First-principles data

Crystal; Space group; Theory; Remark; ΔE_mix vs. I-42d AgAlO2 and I-42d CuAlO2 [meV per atom]
CuAgAl2O4; I-4; HSE; doubtful: the cell and its end members may not have kept one structure; 24.32